{"formula": "Hf2S4Se4SnTi", "sg": "Cm, monoclinic", "xc": "LDA", "unit cell volume [Å³]": 527.8, "number of formula units Z": 2}
{"formula": "BiGeScTe2Y3", "sg": "Pm, monoclinic", "xc": "r2SCAN+SOC", "unit cell volume (8 atoms) [Å³]": 225.2}
{"formula": "La2PtSi2Zn", "sg": "P-6m2, hexagonal", "xc": "r²SCAN", "unit cell volume (6 atoms) [Å³]": 135.8}
{"formula": "Ni2Ru6Sc3Y", "sg": "R3m, rhombohedral", "xc": "PBEsol", "unit cell volume (hexagonal axes) [Å³]": 560.1, "number of atoms in the cell": 36}
{"formula": "OSr", "sg": "P6_3/mmc, hexagonal", "xc": "r²SCAN", "unit cell volume [Å³]": 68.06, "number of formula units Z": 2, "volume per atom [Å³]": 17.02}
{"formula": "NbW4Mo", "sg": "C2/m", "xc": "r2SCAN+SOC", "unit cell volume (Z = 2) [Å³]": 193.8, "volume per atom [Å³]": 16.15}
{"formula": "Al3Ga2InSb6", "sg": "P31m, trigonal", "xc": "PBE", "unit cell volume [Å³]": 372.8, "number of formula units Z": 1}
{"formula": "O4SnTi", "sg": "I4_1/a, tetragonal", "xc": "rigid-ion Morse (force field)", "volume of the unit cell [Å³]": 274.9, "number of formula units Z": 4, "volume per atom [Å³]": 11.46}
{"formula": "Cs5AuI4", "sg": "C2/m", "xc": "r2SCAN+rVV10", "conventional cell volume [Å³]": 904.6, "number of formula units Z": 2}
{"formula": "HfO4Zr", "sg": "Cmmm, orthorhombic", "xc": "PBE", "volume of the conventional unit cell (12 atoms) [Å³]": 154.7}
{"formula": "NbRu3", "sg": "R-3m, rhombohedral", "xc": "HSE06", "volume of the conventional unit cell (hexagonal axes) [Å³]": 170.8, "number of atoms in the cell": 12}
{"formula": "Na2IrB", "sg": "Immm", "xc": "r²SCAN", "cell volume [Å³]": 157.3, "number of atoms in the cell": 8}
{"formula": "Ca2CrF6", "sg": "Cmmm", "xc": "PBE", "unit cell volume (36 atoms) [Å³]": 510.8}
{"formula": "C2SiZr", "sg": "P6_3mc, hexagonal", "xc": "optB86b-vdW", "unit cell volume (Z = 2) [Å³]": 106.6}
{"formula": "Cu2GaGeLa", "sg": "I4mm, tetragonal", "xc": "HSE06", "volume of the conventional unit cell [Å³]": 184.8, "number of formula units Z": 2, "volume per atom [Å³]": 18.48}
{"formula": "Pt2PdNiSi4", "sg": "Pm", "xc": "PBE", "unit-cell volume (Z = 1) [Å³]": 116.2, "volume per atom [Å³]": 14.53}